DFT results

orthorhombic ReRhPt in Pnma by r2SCAN meta-GGA => total spin moment per formula unit 0.00 μB
tetragonal Ce₄AmN₅ in I4/mmm by r2SCAN meta-GGA => total spin moment per formula unit 8.92 μB
rhombohedral NaTi₄BiO₈ in R3m by DFT (PBE) (remark: another spin order may be lower) => total spin moment per formula unit 2.06 μB
Bi4AsTe7 in P-3m1 by rev-vdW-DF2 => total spin moment per formula unit 0.00 μB
CuPtF6 in P-1 by r²SCAN+U (remark: the magnetic order is undecided) => total spin moment per formula unit 1.00 μB
orthorhombic Mn₂Pt₃Au₃ in Pmmm by DFT-LDA (remark: another spin order may be lower) => total spin moment per formula unit 9.13 μB
cubic Fe₉Se₈ in Fm-3m by SOGGA (remark: doubtful; another spin order may be lower) => total spin moment per formula unit 14.10 μB
hexagonal Co₆ZrNiGe₅ in P-6m2 by DFT (PBEsol) (remark: another spin order may be lower) => total spin moment per formula unit 0.87 μB
ZnGa2GeP4 in I-42m by r2SCAN meta-GGA => total spin moment per formula unit 0.00 μB
monoclinic Cs₂SnBiAs in C2/m by r2SCAN meta-GGA => total spin moment per formula unit 0.00 μB
orthorhombic NaLiMnCl₄ in Imma by r²SCAN+U => total spin moment per formula unit 0.00 μB
monoclinic HfSnO₄ in P2/m by r2SCAN meta-GGA => total spin moment per formula unit 0.00 μB
orthorhombic La₂FeCo₁₇Ge₈ in Fmmm by DFT (PBE) (remark: another spin order may be lower) => total spin moment per formula unit 15.88 μB
PrScPt2Ge2 in C2/m by DFT (PBEsol) (remark: another spin order may be lower) => total spin moment per formula unit 2.01 μB
hexagonal KNi₃Ge₂ in P6₃/mmc by r2SCAN meta-GGA => total spin moment per formula unit 0.00 μB
rhombohedral MnPSe₃ in R-3 by rVV10 (remark: in its own antiferromagnetic order) => total spin moment per formula unit 0.00 μB
hexagonal CoZn₃ in P6₃/mmc by r2SCAN meta-GGA => total spin moment per formula unit 0.00 μB
monoclinic K₄U₃Si₄O₁₇ in C2/m by r²SCAN+U => total spin moment per formula unit 0.00 μB
cubic Hf₂Ni₃Al₅ in Fm-3m by r2SCAN meta-GGA => total spin moment per formula unit 0.00 μB
tetragonal BaZnAl₄Si₂ in P4/mmm by DFT (PBEsol) => total spin moment per formula unit 0.00 μB
Cs4CrSnBr12 in R-3m by DFT-LDA (remark: another spin order may be lower) => total spin moment per formula unit 2.05 μB
HfNbTe4 in P-3m1 by r²SCAN+rVV10 => total spin moment per formula unit 0.52 μB
cubic Rb₆OI₂ in Fm-3m by r²SCAN+rVV10 => total spin moment per formula unit 0.00 μB
orthorhombic CuMgO₂ in Cmmm by r²SCAN+U => total spin moment per formula unit 0.00 μB
hexagonal NbTe₂ in P-6m2 by rev-vdW-DF2 => total spin moment per formula unit 0.00 μB
CoTe in P4/nmm by r2SCAN meta-GGA => total spin moment per formula unit 0.00 μB
CaFeReO6 in Pc by r2SCAN meta-GGA => total spin moment per formula unit 0.00 μB
monoclinic Ti₄CoO₈ in C2/m by DFT (PBEsol) (remark: another spin order may be lower) => total spin moment per formula unit 1.01 μB
cubic NpIn₃ in Pm-3m by DFT (PBEsol) => total spin moment per formula unit 0.00 μB
orthorhombic PtPd₂Ni in Pmm2 by DFT (PBE) (remark: another spin order may be lower) => total spin moment per formula unit 1.67 μB
monoclinic Ti₃CoAl₈ in C2/m by DFT (PBE) => total spin moment per formula unit 0.00 μB
orthorhombic Re₃Mn₃In₂C₂ in Pmmm by DFT (PBE) (remark: not the ground state) => total spin moment per formula unit 7.23 μB